{"formula": "Nb3SeS3", "sg": "P63/m", "xc": "r²SCAN", "interband ε2 (0.5 eV)": 17, "interband ε2 (0.75 eV)": 6.2, "interband ε2 (1 eV)": 6.2, "interband ε2 (1.25 eV)": 7.9, "interband ε2 (1.5 eV)": 11, "interband ε2 (2 eV)": 8.7}